DFT results

Nb3Ta2N5 (space group P-6m2, hexagonal) | r2SCAN | conventional cell volume: 108.3 Å³ | number of formula units Z: 1
ErFeO3 (space group Pnma) | r2SCAN | conventional cell volume (Z = 4): 219.6 Å³
Al5NiTaTi (space group P2, monoclinic) | PET-OMat-S (machine-learned potential) | conventional cell volume (Z = 1): 122.1 Å³ | volume per atom: 15.27 Å³
InPd2Zr (space group Fm-3m, cubic) | PET-OMat-S (machine-learned potential) | conventional cell volume: 290.7 Å³ | number of atoms in the cell: 16